{"formula": "GdPd3", "sg": "#221", "xc": "GGA-PBE", "unit cell volume (4 atoms) [Å³]": 71.44, "volume per atom [Å³]": 17.86}